Calculated properties

| Crystal | Space group | Method | Remark | Result |
|---|---|---|---|---|
| CuBS3 | Cc | DFT-r2SCAN | - | magnetic moment per formula unit 0.00 μB |
| Sr3AlO4F | I4/mcm | DFT-r2SCAN | - | total magnetic moment per formula unit 0.00 Bohr magnetons |
| alpha-Sr2VO4 | - | DFT-HSE06 | other calculations of this phase find no net moment | total spin moment per formula unit 1.00 μB |
| Ti(NO3)4 | P21/c | r2SCAN+rVV10 | - | total magnetic moment 0.00 μB per formula unit |